DFT results

compound, symmetry, case, method, result, experiment
zincblende InP, #216, defect pair of a missing P atom and In-site Cd, HSE06, metastable trap level Et − Ev (2+/+) 0.74 eV; metastable trap depth Ec − Et (2+/+) 0.61 eV; metastable trap level Et − Ev (+/0) 0.31 eV; metastable trap depth Ec − Et (+/0) 1.05 eV, -
BaBi2O6, #162, missing Bi atom, r2SCAN with HSE06 band edges, zero-phonon line for hole capture in charge state +1 1.60 eV; E_rel (h⁺ capture at q = +1) 1.07 eV, -
Ti2CuZn, #123, -, r2SCAN, electric field gradient Vzz at Ti 1.98 ×10²¹ V/m²; (Vxx − Vyy)/Vzz at the Ti site 0.17; size of the Ti NMR quadrupolar coupling CQ 11.8 MHz; highest zero-field quadrupole resonance frequency of the Ti nuclei 2.53 MHz; electric field gradient Vzz at Cu -2.61 ×10²¹ V/m²; (Vxx − Vyy)/Vzz at the Cu site 0.00, -
Bi2CoRuO8, #65, -, r2SCAN+U, rms vibrational amplitude of bismuth along a single axis at T = 298 K 0.063 angstrom; rms vibrational amplitude of cobalt along a single axis at T = 298 K 0.072 angstrom; rms vibrational amplitude of ruthenium along a single axis at T = 298 K 0.056 angstrom; rms vibrational amplitude of oxygen along a single axis at T = 298 K 0.085 angstrom, -
Y6SnAs2Se3, #12, -, r2SCAN+rVV10, density of states at the Fermi energy including spin-orbit interaction 0.30 per eV per atom, -
YCl3·6H2O, #13, -, r2SCAN+rVV10, formation energy per atom -1.42 eV/atom, formation enthalpy = -691.3 kcal/mol for YCl3(H2O)6 (298.15 K)
TiRuO3, #161, -, r2SCAN, mh* (harmonic average over directions) 1.102 m₀, -
FePdAs, P4/nmm, -, PBEsol, volume 13.6 A^3/atom, -
α-Bi2O3, P21/c, -, r2SCAN, average volume of bismuth atoms by Bader partitioning 19.6 Å3; average volume of oxygen atoms by Bader partitioning 14.8 Å3, -
C6H15AgF6N3P, #2, -, r2SCAN+rVV10, bulk modulus divided by modulus of rigidity 2.54; speed of sound (longitudinal) 3.54 km/s; transverse speed of sound 1.80 km/s; average speed of sound 2.01 km/s; θ_Debye 294 K; lower limit of lattice thermal conductivity 0.95 W m⁻¹ K⁻¹, -
ScZn12 contact to GaN (10-10), -, -, r2SCAN, γ_int 0.98 J m-2, -
Ba3Mo2O7, I4/mmm, -, r2SCAN+U, calculated density 6.58 g/cm^3; energy relative to competing phases -9 meV/atom, -